DFT results

At the DFT (LDA) level, a nanosheet of VOCl (vanadium(III) oxychloride) shows an electronic density of states near the Fermi level (within about 0.2 eV) of 1.004 states/eV per atom, a spin polarization around the Fermi energy of 100 % and a largest on-site spin moment of 1.665 μB.